Within r2SCAN meta-GGA, AgZrHf2N (space group P4/mmm) is found to have an electric field gradient (EFG) V_zz at hafnium nuclei of -35.1 ×10²¹ V/m², a η_Q(Hf) of 0.06, an unsigned quadrupole coupling constant (QCC) of Hf of 2864 MHz, a highest Hf NQR frequency of 614 MHz, an electric field gradient (EFG) V_zz at zirconium nuclei of -13.0 ×10²¹ V/m² and a η_Q(Zr) of 0.00.
SrLaGaS4 (space group P21/m) was studied in r2SCAN+rVV10, where its electric field gradient (EFG) V_zz at strontium nuclei equals -3.35 ×10²¹ V/m², its η_Q(Sr) equals 0.34, its unsigned quadrupole coupling constant (QCC) of Sr equals 24.7 MHz, its highest Sr NQR frequency equals 4.07 MHz, its electric field gradient (EFG) V_zz at lanthanum nuclei equals -10.9 ×10²¹ V/m² and its η_Q(La) equals 0.88.
Within r2SCAN meta-GGA, ZnAuCoNb (space group P4mm) is found to have an electric field gradient (EFG) V_zz at niobium nuclei of 0.90 ×10²¹ V/m², a η_Q(Nb) of 0.00, an unsigned quadrupole coupling constant (QCC) of Nb of 6.97 MHz, a highest Nb NQR frequency of 1.16 MHz and a η_Q(Co) of 0.00.
Within r2SCAN meta-GGA, In5MnHf (space group P4/mmm) is found to have an electric field gradient (EFG) V_zz at hafnium nuclei of -8.25 ×10²¹ V/m², a η_Q(Hf) of 0.00, an unsigned quadrupole coupling constant (QCC) of Hf of 673 MHz, a highest Hf NQR frequency of 144 MHz, an electric field gradient (EFG) V_zz at manganese nuclei of 0.94 ×10²¹ V/m² and a η_Q(Mn) of 0.00.
Within r2SCAN meta-GGA, Al5RhY (space group P4/mmm) is found to have an electric field gradient (EFG) V_zz at yttrium nuclei of -1.24 ×10²¹ V/m² and a η_Q(Y) of 0.00.
Au2Gd5Sb (space group I4/mcm) was studied in r2SCAN meta-GGA, where its electric field gradient (EFG) V_zz at antimony nuclei equals 2.55 ×10²¹ V/m², its η_Q(Sb) equals 0.00, its unsigned quadrupole coupling constant (QCC) of Sb equals 33.5 MHz and its highest Sb NQR frequency equals 10.0 MHz.
Cu5Ge (space group C2/m) was studied in r2SCAN meta-GGA, where its electric field gradient (EFG) V_zz at germanium nuclei equals -1.50 ×10²¹ V/m², its η_Q(Ge) equals 0.50, its unsigned quadrupole coupling constant (QCC) of Ge equals 7.13 MHz and its highest Ge NQR frequency equals 1.16 MHz.
Within r2SCAN meta-GGA, TiLuGe (space group P4/nmm) is found to have an electric field gradient (EFG) V_zz at lutetium nuclei of -9.02 ×10²¹ V/m², a η_Q(Lu) of 0.00, an unsigned quadrupole coupling constant (QCC) of Lu of 762 MHz, a highest Lu NQR frequency of 163 MHz, an electric field gradient (EFG) V_zz at titanium nuclei of -0.27 ×10²¹ V/m² and a η_Q(Ti) of 0.00.